Simulation summary

Cs(NH3)NH2 (space group Pnma) by r2SCAN => unit cell volume (Z = 4) 379.2 Å³
HfSnSi2O8 (space group I-4m2, tetragonal) by PBE => unit cell volume (Z = 2) 265.4 Å³, volume per atom 11.06 Å³